Simulation summary

We ran r2SCAN on the (0001) Ga<sub>4</sub>In<sub>2</sub>Ni<sub>6</sub>Zr surface (space group P6/mmm) (remark: on (0001), C next to In, H to In and Ni) and found that its r2SCAN CH<sub>4</sub>(g) dissociative chemisorption barrier is 2.11 eV and its transition-state energy E<sub>TS</sub> for dissociative adsorption of CH<sub>4</sub> (r²SCAN) is 2.11 eV.